We ran r2SCAN+U on monoclinic Ba6Co6O16F [Cm, No. 8] and found that its magnetization M is 0.0 μ_B/atom.
We ran r2SCAN on amorphous Zn55Ge25W20 oxide (remark: a learned potential made the glass) and found that its ε(0) is 11.4.
When orthorhombic CaPtGe2 [Cmcm, No. 63] is calculated with r2SCAN, the volume per atom is 20 Å³/atom.
We ran r2SCAN+rVV10 with HSE06 band edges on F-43m SiC(110)/Cmc21 Si2N2O(110) and found that its Ev(film) - Ev(substrate) is 1.42 eV and its Ec(film) - Ec(substrate) is -3.01 eV.
When the point defect V_Hf in monoclinic BaHf2O5 [C2/m, No. 12] (Wyckoff position 4i (0.29, 0, 0.13), at the chemical potential limit that most favours the defect) is calculated with r2SCAN with HSE06 band edges, the formation energy in the +2 charge state with the Fermi level at the valence band maximum is 5.33 eV, the formation energy in the -1 charge state with the Fermi level at the valence band maximum is 4.87 eV, the formation energy in the -3 charge state with the Fermi level at the valence band maximum is 8.21 eV and the formation energy in the -4 charge state with the Fermi level at the valence band maximum is 9.78 eV.
We ran r2SCAN+rVV10 with HSE06 band edges on Fm-3m MgO(100)/P-3m1 MgBe2N2(0001), coincidence cell 2 and found that its Ev(film) - Ev(substrate) is -2.49 eV and its Ec(film) - Ec(substrate) is -1.22 eV.
When triclinic TiTaSbO6 [P-1, No. 2] is calculated with r2SCAN, the highest infrared-active longitudinal optical mode frequency is 897 cm-1.
When tetragonal Cs3ZnF5 [I4/mcm, No. 140] is calculated with HSE06, the calculated bandgap is 6.5 eV.
We ran r2SCAN on tetragonal Mg2ZrIn5 [I4/mmm, No. 139] and found that its worst-axis resistivity scaling figure of merit ρ0 × λ is 13.1 ×10⁻¹⁶ Ω m².
We ran r2SCAN on tetragonal Sr2Ir4ZnGa3 [P-4m2, No. 115] and found that its principal EFG component Vzz at the Sr site is -0.24 ×10²¹ V/m², its abs(CQ) for Sr is 1.74 MHz, its highest nuclear quadrupole resonance frequency of strontium is 0.290 MHz, its principal EFG component Vzz at the Zn site is 0.29 ×10²¹ V/m² and its quadrupole asymmetry parameter for zinc is 0.00.
We ran r2SCAN+rVV10 on SnSi5C2 [Pmm2] (remark: doubtful: it includes the strain energy of another functional's geometry) and found that its ΔEf is 0.5 eV per atom.
We ran r2SCAN on cubic K2TaBr6 [Fm-3m, No. 225] (under biaxial strain of +0.75% in the (001) plane) and found that its calculated bandgap is 0.0 eV.